When the (100) B$_{2}$Nb$_{3}$Ru$_{5}$ surface [P4/mbm, No. 127] (outermost layer B, subsurface Ru) is calculated with r2SCAN meta-GGA, the work function is 4.6 eV.
When Rh2Pt4Si3 [I4/mmm] is calculated with r2SCAN meta-GGA, the density is 13.18 g/cm³, the energy above competing phases is -1 meV/atom, the cohesive energy is 6.11 eV/atom and the states at Fermi level is 0.23 per eV per atom.
When CaO$_{6}$PdTe [P$\bar{3}$1c, No. 163] is calculated with r2SCAN meta-GGA, the highest phonon frequency is 698 cm-1, the highest longitudinal phonon frequency at gamma is 696 cm-1, the mean phonon frequency is 395 cm-1, the Debye temperature of the mean phonon frequency is 758 K, the widest phonon gap is 130 cm-1 and the zero point energy is 73.5 meV/atom.
When CHf$_{3}$Mg [Pm$\bar{3}$m, No. 221] is calculated with PET-MAD-S 1.6 (machine-learned potential), the longitudinal speed of sound in a polycrystal is 4.780 km/s, the transverse speed of sound in a polycrystal is 2.876 km/s and the elastic Debye temperature is 358.0 K.